{"formula": "LiTi2N3", "sg": "No. 71", "xc": "r2SCAN meta-GGA", "enthalpy of formation [eV/atom]": -1.61}